Calculated properties

Zr2FeGe in P21/m was studied in r2SCAN, where its elastic constant (C46) equals -6.0 GPa.

Within HSE06+D3, ReMoVSe5Te in Cm (+3.6% [010]/[100] shear strain) is found to have a computed smallest direct gap of 1.359 eV, an energy relative to the unstrained cell of 2.351 meV/atom and a shear stress of 1.000 GPa.

Bi2TeSe3Cl8 in P1 was studied in rev-vdW-DF2, where its energy of mixing from BiTe2Cl4 and BiSe2Cl4 in the P-1 structure equals -10.37 meV/atom.

Within optB86b-vdW, cubic elpasolite Cs2KMnF6 is found to have a spin moment of Mn of 3.17 μB.

Zn2F3I in Cm was studied in rVV10, where its lowest optical phonon at the zone centre (negative if imaginary) equals -27.79 cm⁻¹.

Within r2SCAN+rVV10 with HSE06 band edges, a germanium-on-arsenic substitution (Ge(As)) in ScAsS3 in Pnma (remark: further charges may be stable) is found to have a transition level above valence band (+1/-1) of 0.35 eV and a transition level below conduction band (+1/-1) of 1.25 eV.

Within B3LYP, layered perovskite Sr2RuO4 in I4/mmm is found to have a computed least direct gap of 1.85 eV.

zincblende MgTe was studied in a thermal average over PBEsol's bands (fitted to HSE06's, with spin-orbit coupling), where its electrons' conductivity mass on HSE06's bands equals 0.374 mₑ and its holes' conductivity mass on HSE06's bands equals 0.901 mₑ.

Within HSE06, the Zn4B6O12Se (1 0 0) surface in I-43m (top layer half a plane of B, then 2 Zn, from the bulk band edges) is found to have a surface electron affinity of 2.26 eV.

Within r2SCAN, Na2Nb4O7(SeO3)4 in P-1 is found to have an electron density of states mass of 3.1 m_e, an effective density of conduction states at 300 K of 1.3e+20 per cm³, a distance to the next conduction band of 0.14 eV, a hole mass of 3.4 m_e, a hole density of states mass of 4.1 m_e and an effective density of valence states at 300 K of 2.1e+20 per cm³.

Y3HfSb5 in P63/mcm was studied in r2SCAN+rVV10, where its reflectance (450 nm) equals 50 %, its reflectance (550 nm) equals 54 %, its reflectance (633 nm) equals 54 % and its reflectance (650 nm) equals 54 %.

Within r2SCAN + spin-orbit coupling, electrons in stannite CuZn2GaSe4 in I-42m is found to have a Seebeck coefficient at 300 K (doping 1e+18 per cm³) of -216 μV/K, a Seebeck coefficient at 300 K (doping 1e+19 per cm³) of -73 μV/K and a Seebeck coefficient at 300 K (doping 1e+20 per cm³) of -21 μV/K.

VMnFeIr in F-43m was studied in r2SCAN, where its energy of formation equals -0.28 eV/atom.

Within optB88-vdW, Ti2S in P-3m1 (using the Zr2S cell parameters) is found to have a density of states within about 0.2 eV of the Fermi level of 0.669 states/eV per atom.

CoNi2In3 in P4/mmm was studied in PBEsol+SOC, where its net moment equals 0.11 μB/atom.

Within r2SCAN, Cs2RhAgH6 in P-3m1 is found to have an electron mass (in the ab plane) of 3.1 m_e and an electron mass (along c) of 0.92 m_e.